Calculated properties

Y3RhB7 [Cmcm, orthorhombic] by r2SCAN -> σ_abs/V for a small spherical nanoparticle in water at λ = 400–700 nm 13 μm²/μm³, σ_abs/V for a small spherical nanoparticle in water at λ = 700–1350 nm 6.5 μm²/μm³